Within MACE-MPA-0 (machine-learned potential), BaCa2Zn2 [Cmmm] (remark: doubtful: it relaxed to a cell whose proportions differ from the given one's by over 8%) is found to have a unit cell volume (10 atoms) of 330.4 Å³.

Hg5S3Te2 [R3m] was studied in Stillinger-Weber (force field), where its volume of the conventional unit cell (hexagonal axes) equals 844.1 Å³ and its number of atoms in the cell equals 30.

Within r²SCAN, tetragonal GaRu$_{5}$Ti$_{2}$B$_{2}$ [P4/mbm] is found to have a unit cell volume (Z = 2) of 249.2 Å³ and a volume per atom of 12.46 Å³.

orthorhombic NiNa$_{2}$As$_{2}$ [Cmcm] was studied in r²SCAN, where its conventional cell volume equals 441.6 Å³ and its number of atoms in the cell equals 20.

Within r²SCAN, tetragonal Mg$_{4}$Au$_{3}$ [I4/mmm] is found to have a volume of the unit cell (14 atoms) of 258.9 Å³ and a volume per atom of 18.49 Å³.

monoclinic TaCuO$_{3}$ [C2/m] was studied in r2SCAN+U, where its unit cell volume (Z = 8) equals 584.4 Å³.

Within EAM (force field), trigonal Al$_{3}$CuCo [P3m1] is found to have a unit cell volume (5 atoms) of 78.70 Å³.

monoclinic PdK$_{2}$Br$_{2}$Cl$_{2}$ [C2] was studied in r²SCAN, where its cell volume V (14 atoms) equals 435.5 Å³.